Simulation summary

Task: estimate the r²SCAN+U result for AuCrO₄ [P2₁/m, monoclinic].
Answer: calculated band gap 0.19 eV

Q: What does r²SCAN+rVV10 give for Cs₈Au₈OsI₁₅Br₈ [Cm, monoclinic]?
A: The largest site-resolved magnetic moment is 2.04 μ_B, the μ_0M_s is 0.00 T and the energetic preference for ferromagnetism over the lowest-lying alternative ordering is -3 meV per magnetic atom.

Task: estimate the r²SCAN result for CsNaTiF₆ [Pbcm, orthorhombic].
Answer: principal EFG component V_zz at the Cs site 2.24 ×10²¹ V/m², η_Q(Cs) 0.74, Cs quadrupolar coupling magnitude 0.186 MHz, Cs NQR frequency ν_NQR (highest line) 0.037 MHz, principal EFG component V_zz at the Na site -0.198 ×10²¹ V/m² and η_Q(Na) 0.39

Task: estimate the r²SCAN+rVV10 result for copper(I) tetrabromoaluminate [P4̄2c, tetragonal] (for T = 300 K).
Answer: cubic anharmonicity of the forces at classical thermal amplitudes as a percentage of the harmonic term 22, four-phonon scattering as a percentage of all scattering of heat-carrying phonons 24 and percentage contribution of tunneling to thermal conductivity 14

Task: estimate the r²SCAN result for tetragonal silver gallium sulfide.
Answer: principal EFG component V_zz at the Ag site 5.43 ×10²¹ V/m², η_Q(Ag) 0.00, principal EFG component V_zz at the Ga site -0.112 ×10²¹ V/m², η_Q(Ga) 0.00, Ga quadrupolar coupling magnitude 0.461 MHz and Ga NQR frequency ν_NQR (highest line) 0.231 MHz

Task: estimate the r²SCAN result for NiRhSn₂ [P3̄m1, trigonal].
Answer: spectral reflectance R(λ) at 450 nm 50 %, spectral reflectance R(λ) at 550 nm 53 %, spectral reflectance R(λ) at 633 nm 59 % and spectral reflectance R(λ) at 650 nm 60 %

Task: estimate the r²SCAN result for Rh2CuSi [P4/mmm].
Answer: orbital-resolved DOS at E_F for Rh 4d (eV⁻¹ per Rh atom) 0.53, orbital-resolved DOS at E_F for Cu 3d (eV⁻¹ per Cu atom) 0.20 and orbital-resolved DOS at E_F for Si 3p (eV⁻¹ per Si atom) 0.099

Task: estimate the r²SCAN result for Y₅Ru₄In [P4/mmm, tetragonal].
Answer: imaginary part of the dielectric constant due to interband transitions at 0.5 eV 38, imaginary part of the dielectric constant due to interband transitions at 0.75 eV 13, imaginary part of the dielectric constant due to interband transitions at 1 eV 9.2, imaginary part of the dielectric constant due to interband transitions at 1.25 eV 18, imaginary part of the dielectric constant due to interband transitions at 1.5 eV 16 and imaginary part of the dielectric constant due to interband transitions at 2 eV 13

Q: What does r²SCAN+rVV10 give for TlNdTe₂ [R3̄m, rhombohedral] (for T = 300 K)?
A: The cubic anharmonicity of the forces at classical thermal amplitudes as a percentage of the harmonic term is 23, the four-phonon scattering as a percentage of all scattering of heat-carrying phonons is 16 and the percentage contribution of tunneling to thermal conductivity is 6.

Q: What does GAM give for ordered Ta₀.₂₅Nb₀.₇₅P₂ [P1, triclinic] (under biaxial strain of +2.4% in the (001) plane) (remark: doubtful: it relaxed to a cell whose proportions differ from the given one's by over 8%)?
A: The strain-induced change in total energy is 10.31 meV/atom and the mean in-plane stress (negative in compression) is 4.867 GPa.

Q: What does HSE give for a Ti substitutional on Al (Ti_{Al}) in Ba₃Al₄O₉ [P1̄, triclinic] (Wyckoff site 2i, x = 0.26, y = 0.72, z = 0.43) (remark: further charges may be stable)?
A: The (+/0) defect level above the top of the valence band is 4.47 eV and the (+/0) defect level below the bottom of the conduction band is 0.95 eV.

Q: What does r²SCAN give for NbV2B6 [P6/mmm]?
A: The orbital-resolved DOS at E_F for Nb 4d (eV⁻¹ per Nb atom) is 0.48, the orbital-resolved DOS at E_F for V 3d (eV⁻¹ per V atom) is 1.33 and the orbital-resolved DOS at E_F for B 2p (eV⁻¹ per B atom) is 0.085.